Simulation summary

[r2SCAN+U] MnSc2TiO6 [R3]: energy above hull = 30 meV/atom, density = 4.24 g/cm³
[r2SCAN] monoclinic Pr2SiO4Te (remark: 4f levels left out): energy above hull = 6 meV/atom, density = 5.86 g/cm³, formation energy with spin-orbit coupling = -3.140 eV/atom [measured: Pr2SiO4Te (β, monoclinic): density = 5.981 g/cm³ (single crystal, calculated from X-ray cell)]
[r2SCAN] Th2N2Po [I4/mmm]: energy above hull = 0.0 meV/atom, cohesive energy = 6.71 eV/atom, density = 10.18 g/cm³, formation energy with spin-orbit coupling = -1.943 eV/atom
[r2SCAN] SrF3 [Cmcm]: energy above hull = 59 meV/atom, cohesive energy = 4.24 eV/atom, density = 4.18 g/cm³
[r2SCAN] Cs3NbF7 [Cm]: energy above hull = 27 meV/atom, cohesive energy = 4.50 eV/atom, density = 4.21 g/cm³
[r2SCAN] CuScSe2 [P2_1/c]: energy above hull = 0.0 meV/atom, cohesive energy = 4.54 eV/atom, density = 5.33 g/cm³ [measured: CuScSe2 (trigonal, P-3): density = 5.39 g/cm³ (X-ray)]
[r2SCAN+rVV10] Ag6Br5F [P3m1]: energy above hull = 99 meV/atom, cohesive energy = 2.74 eV/atom, density = 5.85 g/cm³
[r2SCAN] lanthanum yttriate (LaYO3) [Ibca]: energy above hull = 32 meV/atom, cohesive energy = 7.06 eV/atom, density = 5.51 g/cm³
[r2SCAN+rVV10] RbK2InBr4 [P2/m]: energy above hull = 29 meV/atom, cohesive energy = 3.05 eV/atom, density = 3.42 g/cm³
[r2SCAN+U] Cd3PuO6 [P-1]: energy above hull = 60 meV/atom, density = 7.69 g/cm³
[r2SCAN+U] Fe3TeO8 [P2]: energy above hull = 71 meV/atom, density = 5.62 g/cm³, formation energy with spin-orbit coupling = -1.407 eV/atom
[r2SCAN] Cs3Y(PO4)2 [P2_1]: energy above hull = 0.0 meV/atom, cohesive energy = 5.34 eV/atom, density = 4.19 g/cm³
[r2SCAN] Gd3BiO7 [P-1]: energy above hull = 0.0 meV/atom, cohesive energy = 6.03 eV/atom, density = 8.34 g/cm³, formation energy with spin-orbit coupling = -2.871 eV/atom
[r2SCAN+rVV10] C6H12Ga4O18P6 [P-1]: energy above hull = 9 meV/atom, cohesive energy = 4.90 eV/atom, density = 2.83 g/cm³
[r2SCAN+U] Cu3Mn(PO4)4 [Pm]: energy above hull = 123 meV/atom, density = 3.53 g/cm³
[r2SCAN] Ba(H2PO4)2 [Pccn]: energy above hull = 0.0 meV/atom, cohesive energy = 4.82 eV/atom, density = 3.20 g/cm³ [measured: density = 3.21 g/cm³ (orthorhombic, single crystal)]
[r2SCAN] La2GaSbO7 [Imma]: energy above hull = 22 meV/atom, cohesive energy = 5.75 eV/atom, density = 6.59 g/cm³, formation energy with spin-orbit coupling = -2.731 eV/atom
[r2SCAN+U] MnCr2NbO8 [Cmmm]: energy above hull = 37 meV/atom, density = 5.19 g/cm³
[r2SCAN+rVV10] Sr2CaSe3 [P-3m1]: energy above hull = 9 meV/atom, cohesive energy = 4.73 eV/atom, density = 4.34 g/cm³
[r2SCAN+U+rVV10] CdFe2Br8 [C2/m]: energy above hull = 52 meV/atom, density = 4.20 g/cm³
[r2SCAN+U+rVV10] TlPb2MnCl8 [P2/m]: energy above hull = 102 meV/atom, density = 4.65 g/cm³, formation energy with spin-orbit coupling = -1.184 eV/atom
[r2SCAN+U] inverse spinel magnesium ferrite [Imma]: energy above hull = 0.0 meV/atom, density = 4.52 g/cm³ [measured: MgFe2O4 (spinel, Fd-3m): density = 4.486 g/cm³ (high-temperature form, X-ray density)]
[r2SCAN+rVV10] AuInTe2 [Pccm]: energy above hull = 24 meV/atom, cohesive energy = 3.13 eV/atom, density = 7.30 g/cm³, formation energy with spin-orbit coupling = -0.239 eV/atom
[r2SCAN+rVV10] BaUHfS6 [P-31c]: energy above hull = 96 meV/atom, cohesive energy = 5.43 eV/atom, density = 4.93 g/cm³, formation energy with spin-orbit coupling = -1.746 eV/atom
[r2SCAN+rVV10] C28H22N4O2 [P-1]: energy above hull = 229 meV/atom, cohesive energy = 5.24 eV/atom, density = 1.40 g/cm³
[r2SCAN] Li5CoH8 [Cmmm]: energy above hull = 20 meV/atom, cohesive energy = 2.63 eV/atom, density = 1.45 g/cm³
[r2SCAN] bismuth copper oxysulfide (BiCuOS) [P4/nmm]: energy above hull = 0.0 meV/atom, cohesive energy = 3.76 eV/atom, density = 8.29 g/cm³, formation energy with spin-orbit coupling = -0.652 eV/atom
[r2SCAN] Ba(O2)F [Cm]: energy above hull = 95 meV/atom, cohesive energy = 4.41 eV/atom, density = 4.66 g/cm³
[r2SCAN+rVV10] TlHgScCl6 [P-31c]: energy above hull = 42 meV/atom, cohesive energy = 3.33 eV/atom, density = 4.19 g/cm³, formation energy with spin-orbit coupling = -1.618 eV/atom
[r2SCAN+rVV10] C15H16N2O6 [P21]: energy above hull = 296 meV/atom, cohesive energy = 4.87 eV/atom, density = 1.51 g/cm³
[r2SCAN] marcasite lithium superoxide: energy above hull = 40 meV/atom, cohesive energy = 3.41 eV/atom, density = 2.41 g/cm³
[r2SCAN+rVV10] CuPuCl6 [C2/m]: energy above hull = 49 meV/atom, cohesive energy = 3.56 eV/atom, density = 4.22 g/cm³, formation energy with spin-orbit coupling = -1.608 eV/atom